Simulation summary

| formula | space group | theory | remark | result |
|---|---|---|---|---|
| WP2 | C2/m | r2SCAN | - | volume of the conventional unit cell 176.4 Å³; number of formula units Z 4 |
| Sr₃BN₃ | P4/mmm | r2SCAN | - | volume of the conventional unit cell (Z = 1) 122.9 Å³; volume per atom 17.55 Å³ |
| Ba₆BiSb₂Br₃ | C2/m | r2SCAN+SOC | - | unit cell volume (Z = 2) 1033 Å³ |
| CuAu-ordered GaP₀.₅As₀.₅ | - | r2SCAN+rVV10 | - | unit cell volume (4 atoms) 85.23 Å³ |
| AlB2-type MgB₂ | P6/mmm | vdW-DF2 | - | volume of the unit cell 29.25 Å³; number of atoms in the cell 3; volume per atom 9.750 Å³ |
| B4 ZnO | - | Tersoff (force field) | - | cell volume V (Z = 2) 47.17 Å³; volume per atom 11.79 Å³ |
| Li2TeBr6 | R-3 | r2SCAN+D3(BJ) | - | unit cell volume (hexagonal axes, 27 atoms) 739.5 Å³ |
| rhombohedral perovskite BiAlO₃ | - | HSE06 | - | volume of the conventional unit cell (hexagonal axes, 30 atoms) 333.0 Å³ |
| BaRuCoO₆ | P3̄1m | PBEsol | - | cell volume 251.1 Å³; number of atoms in the cell 18 |
| CsLiZn₂Br₆ | I4/mcm | r2SCAN+rVV10 | - | conventional cell volume 1438 Å³; number of formula units Z 4; volume per atom 35.95 Å³ |
| HfVS₄ | C2/m | rev-vdW-DF2 | - | unit cell volume (12 atoms) 234.3 Å³ |
| Rb4Ta5W10N20 | Pmm2 | r2SCAN+rVV10 | - | cell volume (78 atoms) 929.0 Å³ |
| GaAlPSb | Cm | r2SCAN+rVV10 | - | unit cell volume 387.8 Å³; number of formula units Z 4 |
| Tl₂MnGeCl₆ | R3̄ | PBEsol | not the ground state | conventional cell volume (hexagonal axes, Z = 3) 762.1 Å³ |
| HgMg3SeTe3 | Amm2 | MS0 | - | unit cell volume 511.8 Å³; number of atoms in the cell 16; volume per atom 31.99 Å³ |
| BaSr₇Ac₈Ga₈Ti₈O₄₈ | F4̄3m | PBE0 | - | volume of the unit cell 3856 Å³; number of formula units Z 4 |
| La₄Au₆CuAgAl₈ | I4̄2m | r2SCAN+SOC | - | conventional cell volume 818.3 Å³; number of formula units Z 2; volume per atom 20.46 Å³ |
| SrAuGe | Imm2 | PBE | - | cell volume V (Z = 4) 287.6 Å³ |
| LuNiSi₂ | Cmcm | r2SCAN | - | cell volume V 240.7 Å³; number of formula units Z 4; volume per atom 15.04 Å³ |
| AgBSi | P6₃/mmc | PBEsol | - | cell volume 82.44 Å³; number of atoms in the cell 6 |
| SrH(OH) | P4/nmm | HSE06 | - | unit cell volume 91.76 Å³; number of formula units Z 2 |
| C₃H₅N₉ | P1̄ | r2SCAN+D3(BJ) | - | unit-cell volume 325.7 Å³; number of formula units Z 2; volume per atom 9.579 Å³ |
| AuB₃ | P6̄m2 | MS-B86bl | - | unit cell volume 37.48 Å³; number of atoms in the cell 4 |
| CCl3F3Si | C2/m | PET-MAD-S 1.6+D3(BJ) (machine-learned potential) | - | cell volume V 654.6 Å³; number of formula units Z 4 |